Simulation summary

formula & symmetry & theory & result \\
\hline
MoS$_{2}$Te$_{4}$W$_{2}$ & P3m1, #156 & r2SCAN+rVV10 & energy above hull 102 meV/atom; cohesive energy 4.67 eV/atom; states at Fermi level 0.06 per eV per atom; unenhanced Sommerfeld coefficient 1.17 mJ/(mol K²); density 8.14 g/cm³; formation energy with spin-orbit coupling -0.323 eV/atom \\
Ag$_{2}$PdSc$_{8}$ & C2/m, #12 & r2SCAN & energy above hull 58 meV/atom; cohesive energy 4.07 eV/atom; states at Fermi level 0.57 per eV per atom; unenhanced Sommerfeld coefficient 14.7 mJ/(mol K²); density 4.71 g/cm³ \\
Ag$_{3}$Ge$_{4}$Sr$_{2}$Zn & P$\bar{4}$m2, #115 & r2SCAN & energy above hull 72 meV/atom; cohesive energy 3.23 eV/atom; states at Fermi level 0.34 per eV per atom; unenhanced Sommerfeld coefficient 8.1 mJ/(mol K²); density 6.63 g/cm³ \\
P$_{4}$SeY$_{5}$ & C2/m, #12 & r2SCAN & energy above hull 0.0 meV/atom; cohesive energy 5.64 eV/atom; states at Fermi level 0.18 per eV per atom; unenhanced Sommerfeld coefficient 4.3 mJ/(mol K²); density 4.66 g/cm³ \\
InY$_{2}$Zn$_{2}$ & Cmmm, #65 & r2SCAN & energy above hull 17 meV/atom; cohesive energy 3.23 eV/atom; states at Fermi level 0.71 per eV per atom; unenhanced Sommerfeld coefficient 8.30 mJ/(mol K²); density 6.24 g/cm³ \\
Ga$_{5}$Y$_{2}$Zn & I4mm, #107 & r2SCAN & energy above hull 89 meV/atom; cohesive energy 3.50 eV/atom; states at Fermi level 0.29 per eV per atom; unenhanced Sommerfeld coefficient 5.36 mJ/(mol K²); density 6.48 g/cm³ \\
LaCoZn2 & R3m & r2SCAN & energy above hull 159 meV/atom; cohesive energy 3.04 eV/atom; states at Fermi level 0.62 per eV per atom; unenhanced Sommerfeld coefficient 5.84 mJ/(mol K²); density 6.87 g/cm³ \\
antiperovskite Co$_{3}$InN & - & r2SCAN & energy above hull 41 meV/atom; cohesive energy 4.27 eV/atom; states at Fermi level 0.31 per eV per atom; unenhanced Sommerfeld coefficient 3.70 mJ/(mol K²); density 9.10 g/cm³ \\
O$_{11}$SrV$_{6}$ & P6$_{3}$/mmc, #194 & r2SCAN & energy above hull 0.0 meV/atom; cohesive energy 6.17 eV/atom; states at Fermi level 0.40 per eV per atom; unenhanced Sommerfeld coefficient 16.9 mJ/(mol K²); density 5.00 g/cm³ \\
YAu9Zn3 & C2/m & r2SCAN & energy above hull 13 meV/atom; cohesive energy 3.37 eV/atom; states at Fermi level 0.32 per eV per atom; unenhanced Sommerfeld coefficient 9.9 mJ/(mol K²); density 14.81 g/cm³; formation energy with spin-orbit coupling -0.350 eV/atom \\
Ru$_{3}$TaTi$_{2}$ & P4/mmm, #123 & r2SCAN & energy above hull 16 meV/atom; cohesive energy 6.73 eV/atom; states at Fermi level 0.42 per eV per atom; unenhanced Sommerfeld coefficient 5.94 mJ/(mol K²); density 10.82 g/cm³; formation energy with spin-orbit coupling -0.694 eV/atom \\
Sc4SnC2Sb & P-6m2 & r2SCAN & energy above hull 12 meV/atom; cohesive energy 5.47 eV/atom; states at Fermi level 0.40 per eV per atom; unenhanced Sommerfeld coefficient 7.52 mJ/(mol K²); density 5.09 g/cm³; formation energy with spin-orbit coupling -0.829 eV/atom \\